cubic barium uranium nickel oxide Ba2UNiO6 (Fm-3m, #225) / r2SCAN / magnetization M 0.20 Bohr magnetons per atom
monoclinic ordered Cs0.5Li0.5ZnH3 (C2/c, #15) / r2SCAN / convex hull distance ΔE_hull 14 meV/atom / energy of cohesion 2.13 eV atom⁻¹ / density 2.75 g/cm3
Ba2SrIn2O6 (I4/mmm), (001) surface / r2SCAN / E_surf 0.66 J/m²
Ba2LaBiO6 (C2/m), Bi vacancy, in the growth that favours it most / r²SCAN with HSE06 band edges / energy of formation for net charge +3 with the electron chemical potential at the VBM 1.03 eV / energy of formation for net charge +2 with the electron chemical potential at the VBM 1.90 eV / energy of formation for net charge 0 with the electron chemical potential at the VBM 5.97 eV / energy of formation for net charge -1 with the electron chemical potential at the VBM 7.96 eV / energy of formation for net charge -2 with the electron chemical potential at the VBM 10.55 eV / energy of formation for net charge -3 with the electron chemical potential at the VBM 12.65 eV
hexagonal Gd3WO9B (P63, #173) / r2SCAN / Curie–Weiss θ -0.97 K
tetragonal MgZr2Ni2 intermetallic (P4/mbm, #127) / r2SCAN / zz component of the Mg electric-field-gradient tensor in its principal axis system 1.35 ×10²¹ V/m² / asymmetry parameter of the electric field gradient at Mg 0.00 / unsigned quadrupole coupling constant (QCC) of Mg 6.50 MHz / highest-frequency Mg NQR line 1.95 MHz / zz component of the Zr electric-field-gradient tensor in its principal axis system -5.62 ×10²¹ V/m² / asymmetry parameter of the electric field gradient at Zr 0.07
SiC (Imm2), at 5 GPa / HSE06 / computed electronic band gap 1.23 eV; vs observed: SiC (6H) at ambient pressure: band gap = 3.0 eV (approximate value)
monoclinic Au2ZnGa intermetallic (C2/c, #15) / r2SCAN / free-carrier plasma energy without interband screening 6.96 eV / minimum unscreened ħω_p over polarizations 6.72 eV / position of the lowest plasmon resonance 10.92 eV / plasmonic figure of merit −ε′/ε″ at 633 nm 1.0 / solar absorptance αs (opaque) 21 % / luminous transmittance T_lum for a 10 nm thin film 17 %
tetragonal BaMg2LaCo intermetallic (P4/mmm, #123) / AM05 / E_form 0.00 eV atom⁻¹
L12 Rh3Nb / r2SCAN / elastic tensor component C33 432 GPa / elastic tensor component C44 194 GPa / elastic tensor component C66 194 GPa
orthorhombic strontium protactinium sulfide Sr2PaS4 (Pbam, #55) / r²SCAN+rVV10 / electron DOS mass mde 8.2 m₀ / effective density of states in the conduction band at room temperature 5.9e+20 per cm³ / ΔE to next CB (same spin) 0.00 eV / hole density-of-states effective mass 21 m₀ / hole effective density of states (Nv) at room temperature 2.5e+21 per cm³ / energy separation to the next valence band of the same spin 0.00 eV
rhombohedral thallium hexafluorophosphate (R-3m, #166), (0001) in-plane biaxial strain of +1.6% / r2SCAN / computed lowest direct bandgap 6.719 eV